Computed values

r2SCAN+U predicts that MnRhO4 in P21/c has a C44 of 160 GPa, a C55 of 109 GPa, a C66 of 200 GPa, a C15 of 45.0 GPa, a C25 of -39.6 GPa and a C35 of 26.1 GPa.
r2SCAN gives SrTaIr in P4/nmm (remark: metallic, and in good metals electrons carry most of the heat) an electron thermal conductivity ke at 300 K (WF law) of 39 W m⁻¹ K⁻¹, a ratio of bulk modulus to shear modulus of 1.84, a longitudinal sound velocity vL of 3.23 km/s, a transverse acoustic velocity of 1.81 km/s, a mean sound speed of 2.02 km/s, a ΘD of 204 K and a κL,min of 0.44 W m⁻¹ K⁻¹.
r2SCAN+rVV10 shifted to the HSE06 gap predicts that CaSiSe3 in P21/c has a refractive index for 589 nm light polarised at an angle of 13° to the a-axis of 2.42, a refractive index for 589 nm light polarised parallel to the b-axis of 2.42 and a 589 nm refractive index for polarization 37° off the c-axis of 2.51.
r2SCAN gives HfGe2 in Cmcm (at 600 K) a percentage ratio of third-order to harmonic forces under classical thermal sampling of 21, a 100 × τ_4ph⁻¹/τ_total⁻¹ for heat-carrying modes of 14 and a tunnelling contribution as a percentage of thermal conductivity of 3.